First-principles data

## Ti<sub>3</sub>OsIr (space group C2/m, #12)
r2SCAN results
net magnetization: 0.00 μ_B/atom

## C6H5ON2Cl (space group P21/c)
r²SCAN+rVV10 results
net magnetization: 0.00 μ_B/atom

## Zn<sub>5</sub>NiO<sub>6</sub> (space group C2/m, #12), +4.5% shear strain between [100] and [010]
AM05 results
net magnetization: 0.17 μ_B/atom

## SrGa<sub>2</sub>Si<sub>2</sub>O<sub>8</sub> (space group Pnma, #62)
r2SCAN results
net magnetization: 0.00 μ_B/atom